Simulation summary

crystal & symmetry & theory & E_above_hull [meV per atom] & atomization energy per atom [eV/atom] & Fermi-level density of states [per eV per atom] & band value of the electronic specific heat coefficient [mJ/(mol K²)] & calculated density [g/cm3] & formation enthalpy with spin-orbit coupling [eV/atom] \\
\hline
SrLaPt$_8$B$_2$ & P6/mmm, #191 & r2SCAN & 0.0 & 6.12 & 0.28 & 7.9 & 15.03 & -0.788 \\
Ni6IrCu & P4/mmm & r2SCAN & 27 & 4.84 & 0.82 & 15.52 & 11.28 & 0.019 \\